Calculated properties

| crystal | space group | method | result |
|---|---|---|---|
| LaIn3 | Pm-3m | DFT-PBEsol | unit-cell volume 104.2 Å³; number of formula units Z 1 |
| Pt8AgAu | P2/m | SevenNet-l3i5 (machine-learned potential) | conventional cell volume 160.7 Å³; number of atoms in the cell 10 |
| ZrTaSnS6 | Cm | rVV10 | unit cell volume 407.2 Å³; number of formula units Z 2 |
| AgCdSeF | P4/nmm | SevenNet-0 (machine-learned potential) | unit cell volume 146.5 Å³; number of atoms in the cell 8 |
| V3Cr | C2/m | DFT-PBEsol | conventional cell volume (Z = 2) 99.43 Å³ |
| Pb2ZrSnO6 | P4/mmm | RPBE | conventional cell volume 148.7 Å³; number of formula units Z 1 |
| PdSn | P63/mmc | DFT-r2SCAN | conventional cell volume (4 atoms) 80.75 Å³ |
| PdAu2Bi2Sb2 | C2/m | r2SCAN+rVV10 | volume of the conventional unit cell (14 atoms) 342.7 Å³ |
| Fe7Ge4 | Cmcm | DFT-r2SCAN | unit cell volume (44 atoms) 566.7 Å³; volume per atom 12.88 Å³ |
| InNbF6 | Fm-3m | SevenNet-0 (machine-learned potential) | unit cell volume 843.1 Å³; number of atoms in the cell 32 |
| H4MgCdO4 | C2/m | vdW-DF-C09 | cell volume V 173.5 Å³; number of formula units Z 2; volume per atom 8.676 Å³ |
| Rb | Fm-3m | PET-OMat-S (machine-learned potential) | unit cell volume (4 atoms) 365.6 Å³; volume per atom 91.39 Å³ |
| LaNi4Zn | F-43m | DFT-r2SCAN | unit cell volume (24 atoms) 343.0 Å³ |
| MgInGa6 | Pmm2 | DFT-r2SCAN | volume of the unit cell (8 atoms) 158.1 Å³ |
| Li4CrSe2Br3 | P-3m1 | r2SCAN+rVV10 | cell volume (10 atoms) 191.1 Å³ |
| Na2O | R-3m | SevenNet-0 (machine-learned potential) | unit cell volume (hexagonal axes) 317.6 Å³; number of formula units Z 6 |